Calculated properties

Q: What does PBEsol give for rhombohedral NaInSe2 (space group #166) (on the lattice of NaInS2)?
A: The mean distance to the nearest neighbour is 2.719 Å and the mean distance from the Se site to its 6 nearest neighbours is 2.752 Å.

Q: What does r²SCAN give for the (110) facet of cubic Ti2NbIn (space group #225) (4.6 Å film)?
A: The mean distance to the nearest neighbour is 2.687 Å, the distance between the film's outermost nuclei is 3.291 Å and the shortest distance between two atoms is 2.605 Å.

Q: What does PBEsol give for cubic Ir7Ni (space group #225) (+3% uniaxial strain along [110], other dimensions held)?
A: The mean distance to the nearest neighbour is 2.690 Å, the shortest distance from Ni to its first shell of neighbours is 2.690 Å and the longest distance from Ni to its first shell of neighbours is 2.770 Å.

Task: estimate the r²SCAN result for the (110) surface of Ca3Mg2Ag (space group P4/mmm) (5.2 Å film).
Answer: mean distance to the nearest neighbour 3.122 Å, distance between the film's outermost nuclei 4.382 Å and shortest distance between two atoms 2.984 Å

Task: estimate the r²SCAN result for the (11-20) surface of Hf2GaC (space group R-3m) (4.9 Å film).
Answer: mean distance to the nearest neighbour 2.341 Å, distance between the film's outermost nuclei 3.089 Å and shortest distance between two atoms 2.154 Å

Task: estimate the r²SCAN result for orthorhombic Ti5TaRu6 (space group #65) (-3% biaxial strain in the (100) plane, other dimensions held).
Answer: mean distance to the nearest neighbour 2.580 Å, shortest distance from Ru to its first shell of neighbours 2.573 Å and longest distance from Ru to its first shell of neighbours 2.655 Å

Task: estimate the HSE06 result for tetragonal cesium tin tribromide (space group #140) (on the lattice of CsPbBr3).
Answer: mean distance to the nearest neighbour 3.158 Å and mean distance from the Sn site to its 6 nearest neighbours 2.985 Å

Task: estimate the r²SCAN result for a sheet of OsReO6 (+1.6% biaxial strain in its plane).
Answer: mean distance to the nearest neighbour 1.828 Å, height between the outermost atoms 6.126 Å, shortest distance from Re to its first shell of neighbours 1.687 Å and longest distance from Re to its first shell of neighbours 2.144 Å

Q: What does PBEsol give for a (100) film of PdZrSb2 (about 8 Å thick (on the ordered crystal's own axes), with Sn for the outermost Sb)?
A: The mean distance to the nearest neighbour is 2.794 Å, the height between the outermost atoms is 7.037 Å and the distance from a replaced site to the nearest atom of the rest of the film is 2.691 Å.

Q: What does r²SCAN give for rhombohedral MgAgCl3 (space group #148) (+4.5% biaxial strain in the (0001) plane, other dimensions held)?
A: The mean distance to the nearest neighbour is 2.548 Å, the shortest distance from Cl to its first shell of neighbours is 2.544 Å and the longest distance from Cl to its first shell of neighbours is 2.563 Å.

Q: What does PBEsol give for the (10-10) facet of hexagonal BaMn3As3 (space group #176) (15.0 Å film) (remark: doubtful)?
A: The mean distance to the nearest neighbour is 2.515 Å, the distance between the film's outermost nuclei is 12.79 Å and the shortest distance between two atoms is 2.383 Å.

Task: estimate the PBEsol result for the (001) surface of Pt2Ni (space group I4/mmm) (11.0 Å film).
Answer: mean distance to the nearest neighbour 2.572 Å, distance between the film's outermost nuclei 8.923 Å and shortest distance between two atoms 2.558 Å

Task: estimate the r²SCAN result for the (110) facet of tetragonal Sr2MgAu (space group #123) (10.8 Å film).
Answer: mean distance to the nearest neighbour 3.246 Å, distance between the film's outermost nuclei 8.381 Å and shortest distance between two atoms 3.117 Å

Task: estimate the PBEsol result for hexagonal MnRhAs (space group #189) (spins up-up-down).
Answer: mean distance to the nearest neighbour 2.460 Å

Task: estimate the HSE06 result for the (010) facet of monoclinic iron(II) pyrophosphate (space group #14) (14.7 Å film).
Answer: mean distance to the nearest neighbour 1.614 Å, distance between the film's outermost nuclei 13.80 Å and shortest distance between two atoms 1.499 Å

Task: estimate the r²SCAN result for HP-bismuth trioxide (+1.6% biaxial strain in the (0001) plane, other dimensions held).
Answer: mean distance to the nearest neighbour 2.119 Å, shortest distance from O to its first shell of neighbours 2.114 Å and longest distance from O to its first shell of neighbours 2.406 Å